Simulation summary

Compound, Space group, System, Theory, Result
Bi₂Nb₃S₆, "P6₃/mcm, hexagonal", -, r2SCAN, average volume per atom 22.9 Å³ per atom
LaLuSe₂F₂, "Amm2, orthorhombic", -, r2SCAN, largest normal-mode wavenumber at the simulation cell's Brillouin-zone center 434.9 1/cm; energy relative to the composition-weighted average of LuSeF and LaSeF in their Cmcm forms 34.37 meV/atom
scheelite-type NdAsO₄, -, mobile electrons, r²SCAN+SOC, Seebeck coefficient S at room temperature and doping concentration 1e+18 cm⁻³ -494 μV/K; Seebeck coefficient S at room temperature and doping concentration 1e+19 cm⁻³ -314 μV/K; Seebeck coefficient S at room temperature and doping concentration 1e+20 cm⁻³ -201 μV/K; Seebeck coefficient S at room temperature and doping concentration 1e+21 cm⁻³ -94 μV/K
CHLiO₂, "C2/c, monoclinic", -, r²SCAN+rVV10, effective mass of electrons 5.20 m₀